When CdAlSbTe [R3m] is calculated with first-order quasi-harmonic phonons in HSE06 (with r²SCAN's k-mesh correction), the Reuss bulk modulus BR at room temperature (HSE06) is 46.0 GPa, the average linear CTE (300–1000 K, HSE06) is 5.9 10⁻⁶/K, the orientationally averaged CLTE at room temperature calculated with HSE06 is 5.5 10⁻⁶/K, the average Grüneisen parameter at room temperature (HSE06) is 0.62, the constant-pressure heat capacity Cp at room temperature (HSE06) is 94.8 J/(mol K) and the HSE06 thermal pressure coefficient at room temperature is 0.76 MPa/K.
When Sr4CaY3Te8 [R-3m] is calculated with r²SCAN+rVV10, the energy above hull (E_hull) is 33 meV atom⁻¹, the cohesive energy is 4.51 eV per atom, the total density of states (TDOS) at EF is 0.40 per eV per atom, the bare electronic specific heat coefficient γ is 15.0 mJ/(mol K²), the ρ is 5.33 g/cm3 and the SOC-corrected formation energy is -1.811 eV per atom.
We ran r²SCAN on pyrite-type GeO2 and found that its lowest q = 0 optical phonon frequency ν_opt (minus sign if imaginary) is 198.4 1/cm, its isotropically averaged linear thermal expansion coefficient (TEC) at room temperature is 5.628 10⁻⁶/K, its average Grüneisen parameter at room temperature is 1.451, its constant-pressure heat capacity (Cp) at room temperature is 51.30 J/(mol K) and its S at 298.15 K is 39.75 J/(mol K). Experimentally, GeO2 (amorphous) has a linear thermal expansion coefficient of 7.7 10⁻⁶/K (mean coefficient) and a Grüneisen parameter of 0.2 (293 K). Experimentally, GeO2 (phase not stated) has a heat capacity of 52.1 J/(mol K) (298 K) and a standard entropy of 55 J/(mol K) (298 K).
We ran r²SCAN+U on Ag7NiF12 [#148] and found that its vibrational contribution to the entropy at 50 K is 120 J/(mol K), its vibrational contribution to the entropy at 100 K is 280 J/(mol K), its vibrational contribution to the entropy at 200 K is 532 J/(mol K), its vibrational contribution to the entropy at 298 K is 708 J/(mol K), its vibrational contribution to the entropy at 600 K is 1042 J/(mol K) and its vibrational contribution to the entropy at 1000 K is 1292 J/(mol K).